Computed values

Crystal; Symmetry; Theory; net magnetic moment μ [μB/atom]
Ba2SnTeS2; Cm; r2SCAN+rVV10; 0.00
C8P2O5; R32; r2SCAN+rVV10; 0.00